Calculated properties

| compound | space group | case | theory | remark | result |
|---|---|---|---|---|---|
| Ti$_2$NiB$_2$ | P4/mbm, No. 127 | - | SevenNet-0 (machine-learned potential) | - | min. optical phonon freq. at Γ (imag. as negative) 131.0 1/cm |
| La$_2$CoSb$_4$ | P-4m2, No. 115 | - | r²SCAN+rVV10 | - | zz component of the La electric-field-gradient tensor in its principal axis system 1.35 ×10²¹ V/m²; EFG asymmetry parameter η at the La site 0.66; La quadrupolar coupling magnitude 6.71 MHz; highest ν$_{NQR}$(La) 1.37 MHz; zz component of the Co electric-field-gradient tensor in its principal axis system -2.32 ×10²¹ V/m²; EFG asymmetry parameter η at the Co site 0.45 |
| Ba$_2$CuGeSi$_2$ | Fmmm, No. 69 | - | r2SCAN | - | G-modulus 42.4 GPa; Young's modulus E 102 GPa; Poisson's ratio (μ) 0.20; calculated density 5.02 g/cm³; bulk modulus under hydrostatic loading 56.0 GPa; elastic anisotropy (universal index) 0.17 |
| Hf$_3$ZnN | Cmcm, No. 63 | - | r2SCAN | - | interband imaginary permittivity ε″ at 0.5 eV 30; interband imaginary permittivity ε″ at 0.75 eV 18; interband imaginary permittivity ε″ at 1 eV 19; interband imaginary permittivity ε″ at 1.25 eV 18; interband imaginary permittivity ε″ at 1.5 eV 15; interband imaginary permittivity ε″ at 2 eV 18 |
| 2H-niobium diselenide | - | - | LDA | - | DOS near E$_F$ (about ±0.2 eV) 0.966 states/eV per atom |
| Zr$_5$AuZn$_4$ | P4/mmm, No. 123 | - | r2SCAN | - | unscreened Drude ħω_p 2.53 eV; unscreened plasma energy (minimum over polarisation directions) 1.64 eV; lowest plasmon energy 14.49 eV; solar absorptance α$_s$ (opaque) 44 %; visible light transmission (VLT) through a 10 nm film 21 %; energy width ΔE of the hyperbolic window 0.00 eV |
| NaBeSb | P6$_3$/mmc, No. 194 | - | r2SCAN | - | electron occupation of the 5s subshell per antimony atom 1.3; barycentre of the filled part of the Sb 5s band referenced to the valence band edge E$_v$ -9.19 eV; electron occupation of the 5p subshell per antimony atom 3.8; barycentre of the filled part of the Sb 5p band referenced to the valence band edge E$_v$ -2.18 eV |
| Cs$_2$ZnPdF$_6$ | Fm-3m, No. 225 | - | r2SCAN | - | electron effective mass 2.70 mₑ |
| CoPt$_3$Te$_8$ | C2/m, No. 12 | - | r²SCAN+rVV10 | - | electron occupation of the 3d subshell per cobalt atom 8.0; occupied Co 3d band centre relative to E$_F$ -1.88 eV; electron occupation of the 5d subshell per platinum atom 8.8; occupied Pt 5d band centre relative to E$_F$ -4.27 eV; electron occupation of the 5s subshell per tellurium atom 1.9; occupied Te 5s band centre relative to E$_F$ -11.89 eV |
| ThSbSe | P4/nmm, No. 129 | - | r²SCAN+rVV10 | - | unscreened plasma frequency 4.53 eV; rms electron group velocity at E$_F$ 7.03 ×10⁵ m/s; interconnect figure of merit ρλ 18.4 ×10⁻¹⁶ Ω m²; ω$_p$,min 1.33 eV; largest intraband plasma frequency 5.47 eV; ρ × λ (best axis) 13.0 ×10⁻¹⁶ Ω m² |
| Bi2Al4O9 | Pbam | O vacancy, site 4g at 0.14 0.07 0 | HSE06 | further charges may be stable | trap level E$_t$ − E$_v$ (2+/1+) 2.47 eV; trap depth E$_c$ − E$_t$ (2+/1+) 1.62 eV; trap level E$_t$ − E$_v$ (1+/0) 2.64 eV; trap depth E$_c$ − E$_t$ (1+/0) 1.46 eV |
| ordered Sn$_{0.75}$Ge$_{0.25}$Te | R3m, No. 160 | (11-20)-oriented surface, half a plane of Sn$_2$Te$_2$ termination above SnGeTe$_2$, from the bulk band edges | r²SCAN+rVV10 | - | surface ionization energy 4.16 eV |
| SrCaMgP$_2$ | Cmc2$_1$, No. 36 | - | HSE06 + spin-orbit coupling | - | intrinsic carrier concentration at 900 K 8.6e+14 cm⁻³ |
| AlAsP (P fraction 0.5)/In$_{0.0625}$Ga$_{0.9375}$As$_{0.4375}$P$_{0.5625}$ heterostructure grown on GaAs$_{0.25}$P$_{0.75}$(001) | - | - | HSE06 + spin-orbit coupling | - | conduction band offset ΔE$_c$ (positive if lower in the first layer) 0.541 eV; valence band offset ΔE$_v$ (positive if lower in the second layer) -0.579 eV; calculated energy gap of the first layer 1.944 eV; calculated energy gap of the second layer 1.907 eV |
| laurionite-type strontium hydroxide iodide | - | conduction electrons | r²SCAN + spin-orbit coupling | - | peak thermoelectric power factor per relaxation time at 300 K 3.1 ×10¹⁰ W/(m K² s); peak thermoelectric power factor per relaxation time at 600 K 15 ×10¹⁰ W/(m K² s); peak thermoelectric power factor per relaxation time at 900 K 30 ×10¹⁰ W/(m K² s) |
| Sr$_3$Y$_3$ScS$_8$ | R-3m, No. 166 | - | r2SCAN | - | volume per atom 24.8 Å^3/atom |
| WPdPt | Imm2 | - | r2SCAN | - | 11 component of the elastic stiffness tensor in Voigt notation 492 GPa; 12 component of the elastic stiffness tensor in Voigt notation 237 GPa; 13 component of the elastic stiffness tensor in Voigt notation 132 GPa; 22 component of the elastic stiffness tensor in Voigt notation 418 GPa; 23 component of the elastic stiffness tensor in Voigt notation 226 GPa; 33 component of the elastic stiffness tensor in Voigt notation 503 GPa |
| lanthanum orthotellurate (La$_2$TeO$_6$) | P2$_1$2$_1$2$_1$, No. 19 | conduction electrons | r²SCAN + spin-orbit coupling | - | peak thermoelectric power factor per relaxation time at 300 K 3.2 ×10¹⁰ W/(m K² s); peak thermoelectric power factor per relaxation time at 600 K 7.8 ×10¹⁰ W/(m K² s); peak thermoelectric power factor per relaxation time at 900 K 11 ×10¹⁰ W/(m K² s) |
| NiCo3Si4 | R3 | - | PET-OMAD-S (machine-learned potential) | - | C$_{44}$ 102.2 GPa; Voigt-Reuss-Hill Poisson ratio ν$_{VRH}$ 0.288; aggregate compressional wave velocity V$_P$ 7.370 km s⁻¹; transverse sound velocity v$_t$ of the polycrystalline aggregate 4.019 km s⁻¹; Debye temperature from elastic constants 606.6 K |
| MnCrNbTe4 | Cm | - | r2SCAN | - | Cr quadrupolar coupling magnitude 3.57 MHz; highest ν$_{NQR}$(Cr) 1.79 MHz; zz component of the Nb electric-field-gradient tensor in its principal axis system -4.35 ×10²¹ V/m²; EFG asymmetry parameter η at the Nb site 0.80; Nb quadrupolar coupling magnitude 33.6 MHz; highest ν$_{NQR}$(Nb) 5.30 MHz |
| La2Mg16In | R3m | - | r2SCAN | - | mean net atomic charge of La from Bader analysis 1.14 e; mean net atomic charge of In from Bader analysis -2.25 e |
| YScZn$_2$ | P4/mmm, No. 123 | - | r2SCAN | - | zz component of the Zn electric-field-gradient tensor in its principal axis system 0.57 ×10²¹ V/m²; EFG asymmetry parameter η at the Zn site 0.18; Zn quadrupolar coupling magnitude 1.69 MHz; highest ν$_{NQR}$(Zn) 0.504 MHz |
| monolayer SnO/TiS$_2$ interface | - | - | r²SCAN+rVV10 | - | unrelaxed interfacial cleavage energy 0.247 J/m2; interlayer spacing at the contact 3.41 angstrom; contact work function 5.97 eV; sheet-induced vacuum level shift -0.572 eV |
| Pr4TmPb3Ge | Cmc21 | - | r²SCAN with the coupling to phonons | - | linear specific heat coefficient at the r2SCAN level 13.36 mJ/(mol K²) |